Computed values

monoclinic Ti3Rh2Pt2 [No. 12] was studied in HSE06 (remark: doubtful: it includes the strain energy of another functional's geometry), where its ΔEf equals -1.01 eV per atom. Within HSE06 + spin-orbit coupling, electrons in monoclinic CaLa2B10O19 [No. 5] (remark: The electrons are so heavy that they may hop rather than move in bands, which the calculation assumes) is found to have a 300 K Seebeck coefficient when doped to 1e+18 carriers per cubic centimeter of -745 uV/K, a 300 K Seebeck coefficient when doped to 1e+19 carriers per cubic centimeter of -546 uV/K, a 300 K Seebeck coefficient when doped to 1e+20 carriers per cubic centimeter of -348 uV/K and a 300 K Seebeck coefficient when doped to 1e+21 carriers per cubic centimeter of -148 uV/K. monoclinic Cu3Zn(P2O7)2 [No. 14] was studied in r2SCAN, where its ΔEf equals -1.85 eV per atom. P63/mmc Tc(0001) on P2/c ZnWO4(010) was studied in r²SCAN+rVV10 (remark: this method failed a lab check: work of separation), where its work of interfacial separation equals 1.49 J m-2. Within a dielectric-dependent hybrid + spin-orbit coupling, the KNbO3–PbHfO3 heterointerface, (001) orientation, at the in-plane lattice constant of SrHf0.5Ti0.5O3 (remark: this method failed a lab check: barrier for electrons) is found to have a conduction band offset (PbHfO3 relative to KNbO3) of 0.863 eV. Within r2SCAN, monoclinic Ba3SrPd4Te4 [No. 5] (-0.75% biaxial strain in the (010) plane) is found to have a volume of 28.8 Å^3/atom. Within r²SCAN+rVV10, the cubic HfW2(100)/tetragonal Ba4Sb2O(001) interface is found to have a minimum interfacial distance of 2.89 angstrom and an interface dipole barrier of 1.34 eV. La2Ni4CuGa3 [P-4m2] was studied in r2SCAN, where its intraband plasma frequency equals 4.25 eV, its rms band velocity at the Fermi level equals 4.21 ×10⁵ m/s, its resistivity–mean free path product (ρλ) equals 11.8 ×10⁻¹⁶ Ω m², its ωp,min equals 3.03 eV, its max. plasma freq. equals 4.75 eV and its resistivity scaling figure of merit ρλ for the best axis equals 9.36 ×10⁻¹⁶ Ω m².